Calculated properties

We ran r²SCAN on HfMoRu [P21/m] and found that its unit cell volume (Z = 16) is 789.6 Å³ and its volume per atom is 16.45 Å³.

When MoS2 [R-3m] is calculated with rev-vdW-DF2, the volume of the conventional unit cell (hexagonal axes) is 157.6 Å³ and the number of atoms in the cell is 9.

We ran LAK on Ca3NSb [Pm-3m] and found that its cell volume V (5 atoms) is 116.8 Å³.

When Ca3TbTi4O12 [Pm] is calculated with r2SCAN+U, the cell volume V (Z = 1) is 225.2 Å³.

When TiPtS2Se2 [P3m1] is calculated with rVV10, the unit cell volume is 127.3 Å³ and the number of atoms in the cell is 6.

When 1T-NbS2 is calculated with r2SCAN+rVV10+SOC, the cell volume V is 58.41 Å³ and the number of formula units Z is 1.

When MgHfPd2 [Fm-3m] is calculated with PET-OMat-S (machine-learned potential), the unit-cell volume is 276.6 Å³ and the number of formula units Z is 4.

We ran HSE06+D3 on CdI2 [R-3m] and found that its cell volume (hexagonal axes, Z = 15) is 1673 Å³.

We ran GGA-PBEsol on SnPb3 [Pmmn] and found that its volume of the unit cell is 316.8 Å³, its number of formula units Z is 2 and its volume per atom is 39.60 Å³.

We ran PBE+U on La2NiFeO6 [C2/m] and found that its conventional cell volume (Z = 2) is 245.6 Å³.

We ran r²SCAN on SrPbNb2O8 [C2/m] and found that its volume of the conventional unit cell is 407.0 Å³, its number of formula units Z is 2 and its volume per atom is 16.96 Å³.

We ran r²SCAN on Pd5PtAl2 [I4/mmm] and found that its unit cell volume is 233.1 Å³ and its number of atoms in the cell is 16.

We ran GFN1-xTB (tight binding) on In3Al2P5 [Cm] and found that its unit cell volume is 486.2 Å³ and its number of atoms in the cell is 20.

When AgAlO2 [Pna21] is calculated with GGA-PBEsol, the unit cell volume is 201.0 Å³ and the number of atoms in the cell is 16.

We ran PET-OMAD-S (machine-learned potential) on TaNbN [P4/nmm] and found that its unit-cell volume (6 atoms) is 77.69 Å³.

When chalcopyrite ZnSnAs2 is calculated with r²SCAN, the unit cell volume is 404.7 Å³, the number of atoms in the cell is 16 and the volume per atom is 25.30 Å³.

We ran GGA-PBE on HfZrTaN3 [P3m1] and found that its conventional cell volume (Z = 2) is 138.4 Å³ and its volume per atom is 11.53 Å³.

When InBS2 [R-3m] is calculated with r²SCAN, the cell volume (hexagonal axes, 72 atoms) is 1503 Å³.

We ran PET-MAD-S 1.6 (machine-learned potential) on Sr2ZrTiN4 [P4mm] and found that its cell volume V (8 atoms) is 126.4 Å³ and its volume per atom is 15.80 Å³.

We ran EAM (force field) on Fe2Co2PtNi [P4/mmm] and found that its unit cell volume is 69.21 Å³ and its number of atoms in the cell is 6.

When In2Ga3N5 [Cm] is calculated with PET-OMat-S (machine-learned potential), the unit cell volume is 267.4 Å³ and the number of formula units Z is 2.

When Sc2SeP [P63/mmc] is calculated with HSE, the conventional cell volume (Z = 2) is 155.7 Å³.

We ran r²SCAN on Sc3ZrIn2N2 [P3m1] and found that its cell volume (Z = 1) is 137.8 Å³.

When C16H10S2 [P-1] is calculated with r2SCAN+rVV10, the unit-cell volume (Z = 2) is 618.8 Å³ and the volume per atom is 11.05 Å³.